Calculated properties

Q: What does r²SCAN give for Ti₃TaNb (space group C2/m)?
A: The modulus of rigidity is 35.3 GPa, the Young's modulus is 97.2 GPa, the Poisson's ratio σ is 0.38, the ρ is 7.87 g cm⁻³, the bulk modulus B is 129 GPa and the universal anisotropy is 0.74.

Task: estimate the r2SCAN+U+rVV10 result for CsVCl₃ (space group P6₃/mmc).
Answer: modulus of rigidity 11.3 GPa, Young's modulus 28.8 GPa, Poisson's ratio σ 0.28, ρ 3.59 g cm⁻³, bulk modulus B 21.4 GPa and universal anisotropy 0.88

Task: estimate the r2SCAN+rVV10 result for C₁₂H₈N₄O (space group Fdd2).
Answer: modulus of rigidity 3.5 GPa, Young's modulus 9.6 GPa, Poisson's ratio σ 0.37, ρ 1.43 g cm⁻³, bulk modulus B 12.3 GPa and universal anisotropy 0.93

Q: What does r²SCAN give for MnPd₁₄Sn (space group P4/mmm)?
A: The modulus of rigidity is 48.3 GPa, the Young's modulus is 133 GPa, the Poisson's ratio σ is 0.37, the ρ is 11.4 g cm⁻³, the bulk modulus B is 175 GPa and the universal anisotropy is 1.8.

Task: estimate the r²SCAN result for ScInF4 (space group C2/c).
Answer: modulus of rigidity 21.2 GPa, Young's modulus 50.1 GPa, Poisson's ratio σ 0.18, ρ 4.04 g cm⁻³, bulk modulus B 25.6 GPa and universal anisotropy 1.4

Task: estimate the r²SCAN result for YNi₂P₂ (space group P4/nmm).
Answer: modulus of rigidity 71.0 GPa, Young's modulus 185 GPa, Poisson's ratio σ 0.30, ρ 6.28 g cm⁻³, bulk modulus B 154 GPa and universal anisotropy 0.21

Q: What does r²SCAN give for URuS3 (space group Pnma)?
A: The modulus of rigidity is 55.5 GPa, the Young's modulus is 143 GPa, the Poisson's ratio σ is 0.29, the ρ is 7.89 g cm⁻³, the bulk modulus B is 110 GPa and the universal anisotropy is 1.0.

Q: What does r²SCAN give for Ca2ZnAl (space group Fm-3m)?
A: The modulus of rigidity is 23.7 GPa, the Young's modulus is 59.0 GPa, the Poisson's ratio σ is 0.24, the ρ is 2.84 g cm⁻³, the bulk modulus B is 38.2 GPa and the universal anisotropy is 3.3.

Q: What does r²SCAN give for LiMnTe₂ (space group P3̄m1)?
A: The modulus of rigidity is 15 GPa and the Young's modulus is 38 GPa.

Task: estimate the r²SCAN result for La₂B₄O₉ (space group P1̄).
Answer: modulus of rigidity 75.3 GPa, Young's modulus 192 GPa, Poisson's ratio σ 0.27, ρ 4.98 g cm⁻³, bulk modulus B 137 GPa and universal anisotropy 0.52

Task: estimate the r²SCAN result for SrIr₂P₂ (space group C2/c).
Answer: modulus of rigidity 40.8 GPa, Young's modulus 112 GPa, Poisson's ratio σ 0.37, ρ 9.16 g cm⁻³, bulk modulus B 145 GPa and universal anisotropy 2.1

Q: What does r²SCAN give for D023 ZrAl₃?
A: The modulus of rigidity is 91 GPa and the Young's modulus is 214 GPa.
Experimentally, it has a Young's modulus of 196 GPa (tetragonal).

Task: estimate the r²SCAN result for NaZnHP₂O₇ (space group P1̄).
Answer: modulus of rigidity 35.7 GPa, Young's modulus 90.6 GPa, Poisson's ratio σ 0.27, ρ 3.39 g cm⁻³, bulk modulus B 64.2 GPa and universal anisotropy 0.47

Task: estimate the r2SCAN+rVV10 result for ZrF4·3H2O (space group P-1).
Answer: modulus of rigidity 18.7 GPa, Young's modulus 48.4 GPa, Poisson's ratio σ 0.30, ρ 2.94 g cm⁻³, bulk modulus B 31.7 GPa and universal anisotropy 2.9
In experiments on it, the density is 2.792 g/cm³ (single crystal).

Q: What does r²SCAN give for ye'elimite (Ca4Al6O12(SO4)) (space group I-43m)?
A: The modulus of rigidity is 28.4 GPa, the Young's modulus is 77.3 GPa, the Poisson's ratio σ is 0.36, the ρ is 2.70 g cm⁻³, the bulk modulus B is 93.7 GPa and the universal anisotropy is 1.1.
Experimentally, Ca4Al6O12(SO4) (ye'elimite, I4132) has a density of 2.61 g/cm³ (from unit cell, X-ray).

Q: What does r2SCAN+rVV10 give for InSCl (space group P2₁/c)?
A: The modulus of rigidity is 14.5 GPa, the Young's modulus is 36.9 GPa, the Poisson's ratio σ is 0.27, the ρ is 4.12 g cm⁻³, the bulk modulus B is 21.8 GPa and the universal anisotropy is 3.4.